formula, symmetry, system, method, remark, result
RbMnVCl₆, P312, "(11-20) face, 12.6 Å slab", r2SCAN, -, magnetic moment 0.78 μB/atom
Ba₃P₄, Fdd2, electrons as charge carriers, r2SCAN+SOC, "The undoped crystal's own electrons and holes change the coefficient by 10 μV/K or more up to 10¹⁸ per cm³ at 600 K and up to 10¹⁹ at 900 K, and the second set's often at heavier doping and lower temperature too. Those values hang on the gap, and on giving electrons and holes the same relaxation time. r2SCAN usually makes a gap too narrow. HSE06 gives these bands a gap of 1.09 eV", "highest power factor over relaxation time (with a coefficient of at least 100 microvolt per K, 300 K) 7.2 ×10¹⁰ W/(m K² s)"